Rb2LiVCl6 (C2/m) / r2SCAN+U / computed Eg 1.40 eV
4Hb-TaS2, biaxial ε∥ = +1%, (0001) plane / r2SCAN+D3(BJ) / computed Eg 0.00 eV
PdF4 (Cmce) / DFT-HSE06 / computed Eg 1.00 eV
MgZrCo4 (F-43m) / DFT-r2SCAN / computed Eg 0.00 eV